Computed values

With r2SCAN+rVV10, we obtain for KPSe2S (Immm, #71) a density-of-states mass of conduction electrons of 2.1 m0, a conduction-band effective DOS at room temperature of 7.4e+19 cm⁻³, an energy distance from the lowest conduction band to the next of 0.25 eV, an effective mass (holes) of 0.82 m0, a valence band DOS mass of 2.8 m0 and an effective DOS Nv (T = 300 K) of 1.2e+20 cm⁻³.
Calculations on YAgTe2 (P-42_1m, #113) with r2SCAN with spin–orbit coupling (remark: The undoped crystal's own electrons and holes change the coefficient by 10 μV/K or more up to 10¹⁸ per cm³ at 900 K, and the second set's often at heavier doping and lower temperature too. Those values hang on the gap, and on giving electrons and holes the same relaxation time. r2SCAN usually makes a gap too narrow. HSE06 gives these bands a gap of 1.38 eV) yield an intrinsic Seebeck coefficient at 600 K with DOS scattering of 333 μV/K and an intrinsic Seebeck coefficient at 900 K with DOS scattering of 236 μV/K.
Calculations on Ge2IrO6 (P2_1/c, #14) with r²SCAN yield a formation energy from the elements of -1.5 eV per atom.
Calculations on AgZnPS4 (I-4, #82) with r²SCAN yield a per-atom electron population of the occupied Ag(4d) states of 9.8, a normalized first moment of the occupied Ag 4d projected density of states about the VBM of -2.80 eV, a per-atom electron population of the occupied Zn(3d) states of 10, a normalized first moment of the occupied Zn 3d projected density of states about the VBM of -6.60 eV, a per-atom electron population of the occupied P(3p) states of 2.8 and a per-atom electron population of the occupied S(3p) states of 4.7.
With r²SCAN, we obtain for FeNi3Pt4 (I4/mmm, #139) a 400–700 nm absorption cross section per volume of a sphere in water in the small-particle limit of 11 μm²/μm³ and a 700–1350 nm absorption cross section per volume of a sphere in water in the small-particle limit of 3.6 μm²/μm³.
Calculations on ZnMn2O4 (I41/amd) with revPBE+D3 (remark: the highest polar mode's) yield a transverse optical phonon frequency at the Γ point of 587 cm-1.
Calculations on Sr3Ag2Sn2 (Pbcm, #57) with r²SCAN yield a Vzz at the Ag nucleus of 18.3 ×10²¹ V/m² and an Ag quadrupolar asymmetry parameter ηQ of 0.13.
Calculations on Li2MnNpCl8 (P2/m, #10) with r2SCAN+U yield an energy above hull (E_hull) of 29 meV atom⁻¹ and a density of 3.36 g/cc.
With PET-OMat-S (machine-learned potential), we obtain for Ca3S2Te (P-3m1) (-0.75% biaxial strain in the (0001) plane) an average volume per atom of 26 A^3/atom.
With r²SCAN, we obtain for NdRhIn5 (P4/mmm) a L* of 82, a CIELAB a* (+ red, − green) of -2, a yellowness (b*) of 1 and a C*ab of 3.
Calculations on Y12Cu5Bi (Immm) with r²SCAN yield a total spin moment (SOC included) of 1.27 μB per formula unit.
With r²SCAN, we obtain for YMgGaGe2 (P3m1, #156) a shear modulus μ of 45.9 GPa, an elastic modulus (E) of 113 GPa, a Poisson ratio (ν) of 0.23, a density of 5.02 g/cc, a modulus of hydrostatic compression of 68.6 GPa and an AU of 0.08.
With r²SCAN, we obtain for lithium holmium tetraphosphate (LiHoP4O12) (C2/c, #15) (at 300 K) a phonon frequency at which cumulative κ_lat reaches 50% of the total of 53 cm-1 and a phonon frequency at which cumulative κ_lat reaches 90% of the total of 192 cm-1.
With r2SCAN+rVV10, we obtain for Pbcn BiVO4(010) deposited on R-3c GaF3(01-12) an interface separation energy of 1.11 J m⁻², a shortest film–substrate distance of 1.96 Å and an interface dipole of -2.35 eV.
Calculations on Hf2SnS2Se4 (P3m1, #156) (+2% uniaxial strain along [11-20], other dimensions held) with GLLB-SC yield a calculated electronic band gap of 1.0 eV.
With HISS+SOC, we obtain for Mg3Be2CdTe6 (Cm, #8) (remark: doubtful: it includes the strain energy of another functional's geometry) an enthalpy of mixing ΔH_mix from the P31m end members Be5CdTe6 and Mg5CdTe6 of 42.69 meV atom⁻¹.